First-principles data

compound & space group & case & theory & calculated energy band gap [eV] \\
\hline
Au₃Ag₆In₂ & - & (001)-oriented film, about 10 Å thick, orientation given in the ordered crystal's axes, with copper in place of the outermost silver & HISS & 0.00 \\
Ba5O(PO4)3 & P63/m & - & DFT-r2SCAN & 1.56 \\
Zr₅CdPb₃ & #193 & (0001) plane strained biaxially by +1%, remaining dimensions unchanged & DFT-r2SCAN & 0.00 \\
Li2AgBiBr6 & R3 & +3% biaxial strain in the (0001) plane & mTASK & 3.72 \\